[DFT-r2SCAN] Ni5RuZn4 (space group P4/mmm, tetragonal): states at the Fermi level per eV per atom of its element (Ni 3d) = 0.59, states at the Fermi level per eV per atom of its element (Ru 4d) = 1.57, states at the Fermi level per eV per atom of its element (Zn 3d) = 0.011
[r2SCAN+U] ZnFe2(AsO4)2(OH)2 (space group P2_1/c, monoclinic): shear modulus = 50.8 GPa, Young's modulus = 130 GPa, Poisson ratio = 0.28, density = 4.32 g/cm³, hydrostatic bulk modulus = 97.5 GPa, universal anisotropy index = 0.40
[r2SCAN+rVV10] Y6RhBi2 (space group P-62m, hexagonal): electrons per atom (filled shells, Bi 6p) = 3.8, band centre from the Fermi level (filled shells, Bi 6p) = -3.10 eV
[r2SCAN+rVV10] MnPt(110)/Bi2Se3O10(100) stack: shortest distance across = 1.79 Å, interface dipole = -2.62 eV
[DFT-PBEsol] RuCoNi2 (space group P-6m2), (11-20) surface, 6.4 Å film: magnetic moment = 0.8 μB per atom
[r2SCAN+rVV10] ordered Mg0.5Cd2.5PCl3 (space group P-3m1, trigonal): field gradient Vzz (Cl) = 7.35 ×10²¹ V/m², field gradient's asymmetry (Cl) = 0.84, quadrupole coupling size (Cl) = 14.5 MHz, highest NQR line (Cl) = 8.06 MHz
[r2SCAN with HSE06 band edges] kesterite Cu2MgSnSe4, H_i, under the most favorable growth conditions for the defect (remark: further charges may be stable): formation energy with Fermi level in mid gap = 1.44 eV
[r2SCAN with HSE06 band edges] K2HfH6 (space group P-62m, hexagonal), Nb_Hf: transition level above valence band (+1/0) = 3.79 eV, transition level below conduction band (+1/0) = 1.09 eV, transition level above valence band (0/-1) = 4.15 eV, transition level below conduction band (0/-1) = 0.73 eV